crystal & symmetry & case & method & theoretical Kane energy at the minimum direct band gap [eV] \\
\hline
TeSeO4 & Cc & gap: HSE06, wavelength: 589, thickness: 500 & r²SCAN+rVV10 & 2.06 \\
CdAlSbS & R3m & - & DFT-r2SCAN & 0.82 \\